Calculated properties

We ran r2SCAN on ordered Hf0.5Zr0.5C [P4/mmm] (remark: doubtful: it includes the strain energy of another functional's geometry) and found that its mixing energy relative to ZrC and HfC in the Fm-3m structure is 3.114 meV per atom.
We ran r2SCAN+rVV10 on SrSbO2Cl [Cmcm] and found that its ΔH_f is -2.39 eV per atom.